RPBE run on NiNb3 (space group Fm-3m, cubic), (110) face finished: ΔE_OH* (RPBE) = -1.44 eV